DFT results

1. MoP2 (Fd-3m): HSE06 volume of the unit cell 1096 Å³, number of formula units Z 8, volume per atom 45.66 Å³
2. Fe6Ga2B (P-62m): r2SCAN unit-cell volume (9 atoms) 104.3 Å³
3. Ag5Hf2F13 (P-1): r²SCAN+rVV10 volume of the conventional unit cell (20 atoms) 252.0 Å³
4. Ca4SeSF4 (C2/m): LDA volume of the unit cell (20 atoms) 332.8 Å³, volume per atom 16.64 Å³
5. Cd8Se5Te3 (P3m1): PET-OMAD-S (machine-learned potential) cell volume V 486.0 Å³, number of formula units Z 1
6. Hf3NiPt2 (Cmcm): r2SCAN unit cell volume 428.2 Å³, number of formula units Z 4
7. orthorhombic Ba2LaCu3O7: PBEsol unit cell volume 175.2 Å³, number of formula units Z 1, volume per atom 13.48 Å³
8. RbBe2AlF8 (P-3): r²SCAN0 cell volume 159.0 Å³, number of formula units Z 1, volume per atom 13.25 Å³
9. Y2InAlS6 (R3): PBEsol unit cell volume (hexagonal axes) 655.4 Å³, number of formula units Z 3
10. Ru8Ga (I4/mmm): HSE06 unit cell volume (Z = 2) 242.0 Å³, volume per atom 13.45 Å³
11. CdAl (R-3m): LDA conventional cell volume (hexagonal axes) 111.5 Å³, number of atoms in the cell 6
12. YHSe2 (Pmn2_1): HSE06+D3 cell volume V (Z = 2) 198.1 Å³
13. Ba2GdInSe5 (Cmc2_1): optB86b-vdW unit-cell volume (Z = 4) 1072 Å³
14. LaCu2In3 (P6/mmm): r2SCAN unit-cell volume (Z = 1) 128.3 Å³, volume per atom 21.38 Å³
15. half-Heusler TiNiSn: r²SCAN+rVV10 cell volume 204.0 Å³, number of formula units Z 4
16. AgTlS2 (P-4m2): MACE-MPA-0+D3(BJ) (machine-learned potential) volume of the unit cell 101.4 Å³, number of formula units Z 1